With r2SCAN + SOC, we obtain for electrons in the conduction band of rhombohedral lithium orthotellurate [No. 148] a thermopower at 300 K for a doping level of 1e+18 cm⁻³ of -428 μV/K, a thermopower at 300 K for a doping level of 1e+19 cm⁻³ of -235 μV/K and a thermopower at 300 K for a doping level of 1e+20 cm⁻³ of -81 μV/K.